Compound & Symmetry & Case & Method & Remark & Result & experimental value \\
\hline
Cu$_{2}$CaO$_{3}$ & Cmmm, #65 & temperature: 300, mass of: Ca, mass: 87.6 & Boltzmann equation in r2SCAN+U, with Ca's mass set to 87.6 & without scattering by spins & Tr(κ$_{ph}$)/3 at room temperature from the phonon Boltzmann equation at the r2SCAN+U level, with one atomic species assigned a different mass 5.16 W/(m K); lattice thermal conductivity along the most conductive direction at room temperature from the Boltzmann transport equation (r2SCAN+U, atomic mass of one element changed) 6.81 W/(m K); κ$_{lat}$ along the lowest-conductivity axis (T = 300 K, BTE, r²SCAN+U, mass of one atomic species changed) 3.92 W/(m K); lattice thermal conductivity anisotropy ratio κ$_{max}$/κ$_{min}$ at room temperature (BTE, r2SCAN+U, one element's mass changed) 1.74; mean lattice thermal conductivity κ$_{l}$ at room temperature with all elements monoisotopic and one assigned a different mass (Boltzmann transport, r2SCAN with a Hubbard U) 5.19 W/(m K); a-axis lattice thermal conductivity at room temperature (BTE, r2SCAN+U, atomic mass of one element modified) 6.81 W/(m K) & - \\
tricalcium divanadate & C2, #5 & lattice parameters set to Sr$_{3}$V$_{2}$O$_{8}$ values & HSE06 & - & theoretical E$_{g}$ (direct) 5.202 eV & unstrained Ca3V2O8 (R3c): optical gap 3.5 eV (fundamental absorption boundary, optical absorption) \\
Ga$_{2}$BiBO$_{6}$ & C2/c, #15 & electron carriers & HSE06 + SOC & - & thermoelectric power (TEP) at 600 K with doping of 1e+18 per cubic centimetre -723 μV K⁻¹; thermoelectric power (TEP) at 600 K with doping of 1e+19 per cubic centimetre -525 μV K⁻¹; thermoelectric power (TEP) at 600 K with doping of 1e+20 per cubic centimetre -327 μV K⁻¹; thermoelectric power (TEP) at 600 K with doping of 1e+21 per cubic centimetre -134 μV K⁻¹ & - \\
Ca2YZn & P4mm & - & r2SCAN & - & mean atoms-in-molecules (AIM) basin volume for Ca 22.7 Å^3; mean atoms-in-molecules (AIM) basin volume for Y 38.2 Å^3; mean atoms-in-molecules (AIM) basin volume for Zn 43.2 Å^3 & - \\